Simulation summary

We ran HSE06 on SrH2 [I4/mmm] and found that its volume of the conventional unit cell (6 atoms) is 82.20 Å³.
When Ba1 Mn1 O6 Sr1 V1 [F-43m] is calculated with PBEsol, the volume of the conventional unit cell (40 atoms) is 453.1 Å³.